First-principles data

Formula & Symmetry & Case & Functional & Remark & Result \\
\hline
GeTl2Se2O8 & R-3m & - & DFT-r2SCAN & - & hole mass (harmonic mean over directions) 2.260 m_e \\
LaYTeO6 & P-31c, no. 163 & - & DFT-r2SCAN & - & electronic permittivity 3.65; ionic permittivity 15.7; refractive index 1.91; birefringence 0.096; reflectance below the gap 0.098; electronic polarisability 15.1 Å³ per formula unit \\
MgCd3Zn2Se6 & Cm, no. 8 & under biaxial strain of -1% in the (001) plane & DFT-r2SCAN & - & hole mass (harmonic mean over directions) 0.366 m_e; energy relative to the unstrained cell 1.302 meV/atom; mean in-plane stress, positive in tension -0.712 GPa \\
MgHgSe2 & Pna2_1, no. 33 & - & r2SCAN+rVV10 & - & bulk modulus 51 GPa \\
tetragonal perovskite BTO & - & ε_[110] = +1.2%, uniaxial & CHGNet 0.3.0 (machine-learned potential) & - & energy relative to the unstrained cell 1.206 meV/atom; uniaxial stress, positive in tension 2.505 GPa \\
Rh2FeSn & Fm-3m & - & DFT-r2SCAN & - & interband ε2 (3 eV) 20; interband ε2 (5 eV) 8.7 \\
ZrTi2Ni9 & R3m & - & DFT-r2SCAN & - & electrons per atom (filled shells, Zr 4d) 3.4; band centre from the Fermi level (filled shells, Zr 4d) -3.44 eV; electrons per atom (filled shells, Ti 3d) 2.9; band centre from the Fermi level (filled shells, Ti 3d) -2.80 eV; electrons per atom (filled shells, Ni 3d) 8.8; band centre from the Fermi level (filled shells, Ni 3d) -2.32 eV \\
Tl2YGaI6 & R3, no. 146 & - & r2SCAN+rVV10 & - & mean Bader basin volume (Tl) 35.5 Å³; mean Bader basin volume (Y) 16.0 Å³; mean Bader basin volume (Ga) 23.8 Å³; mean Bader basin volume (I) 51.4 Å³ \\
WMo2Ni2 & I4mm, no. 107 & - & DFT-r2SCAN & - & lattice constant a 3.128 Å; lattice constant c 13.94 Å; density 12.01 g/cm³; mean distance to the nearest neighbour 2.560 Å; shortest distance from Ni to its first shell of neighbours 2.520 Å; longest distance from Ni to its first shell of neighbours 3.128 Å \\
Ra4CaS5 & R-3m, no. 166 & - & r2SCAN+rVV10 shifted to the HSE06 gap & - & refractive index at long wavelengths 2.11; electronic permittivity 4.43; refractive index at 589 nm 2.20; birefringence at long wavelengths 0.009; birefringence at 589 nm 0.015; Abbe number 16 \\
Ba2CeSbO6 & C2/m & at 300 K & r2SCAN+U & - & lattice thermal conductivity within one 100 nm grain (a) 1.5 W/(m K); lattice thermal conductivity within one 100 nm grain (b) 1.6 W/(m K); lattice thermal conductivity within one 100 nm grain (c) 1.7 W/(m K) \\
YPtSi & P-6m2 & - & DFT-r2SCAN & - & resistivity times mean free path along worst axis 11.2 ×10⁻¹⁶ Ω m² \\
CaLa8Ru4 & C2/m, no. 12 & - & DFT-r2SCAN & - & resistivity times mean free path along worst axis 52.0 ×10⁻¹⁶ Ω m² \\
hexagonal AuSn(10-11) on half-Heusler YNiSb(100) & - & - & r2SCAN+rVV10 & - & shortest distance across 2.59 Å \\
MgPd2PtO6 & Cmmm, no. 65 & Pt on the Mg site (Pt_Mg) & r2SCAN with HSE06 band edges & - & transition level above valence band (+1/0) 0.47 eV \\
clinopyroxene CaNiGe2O6 & - & - & r2SCAN+U & - & mean phonon frequency (Ca) 212 cm-1; mean phonon frequency (Ni) 217 cm-1; mean phonon frequency (Ge) 298 cm-1; mean phonon frequency (O) 469 cm-1 \\
vanadium disulfide (VS2) & R-3m, no. 166 & - & r2SCAN+rVV10 & - & plasma frequency 0.66 eV; rms Fermi velocity 1.76 ×10⁵ m/s; resistivity times mean free path 263 ×10⁻¹⁶ Ω m²; lowest plasma frequency 0.32 eV; highest plasma frequency 0.77 eV; resistivity times mean free path along best axis 195 ×10⁻¹⁶ Ω m² \\
Y2FeCo2 & Immm, no. 71 & - & DFT-r2SCAN & - & formation energy -0.08 eV per atom \\
Sr2IrAuIn4 & Amm2, no. 38 & neutral In on the Au site (In_Au), supercell size: 32 atoms & DFT-PBEsol & - & density of states within about 0.4 eV of the Fermi level 0.457 states/eV per atom \\
C9H6O7Sr & P-1 & electrons & r2SCAN + SOC & The electrons are so heavy that they may hop rather than move in bands, which the calculation assumes & Seebeck coefficient at 900 K (doping 1e+18 per cm³) -731 μV/K; Seebeck coefficient at 900 K (doping 1e+19 per cm³) -532 μV/K; Seebeck coefficient at 900 K (doping 1e+20 per cm³) -333 μV/K; Seebeck coefficient at 900 K (doping 1e+21 per cm³) -123 μV/K \\
chalcopyrite zinc silicon arsenide & - & neutral Si vacancy (V_Si), Si-rich growth conditions & DFT-r2SCAN & - & unrelaxed formation energy 3.90 eV \\
LaY2Te4 & Cmcm, no. 63 & - & r2SCAN+rVV10 & - & mean Bader charge (La) 1.68 e; mean Bader charge (Y) 1.78 e; mean Bader charge (Te) -1.31 e \\
Ba2GeSe & Cmcm & - & r2SCAN+rVV10 & - & electrons per atom (filled shells, Ba 5p) 6.0; band centre from the Fermi level (filled shells, Ba 5p) -14.27 eV; electrons per atom (filled shells, Ge 4s) 1.6; band centre from the Fermi level (filled shells, Ge 4s) -7.95 eV; electrons per atom (filled shells, Ge 4p) 3.5; band centre from the Fermi level (filled shells, Ge 4p) -1.88 eV \\
trigonal MgI2(01-11) on cubic Si(100), lattice match 3 & - & - & r2SCAN+rVV10 & - & work of separation 0.652 J/m²; shortest distance across 2.61 Å; interface dipole -0.0468 eV \\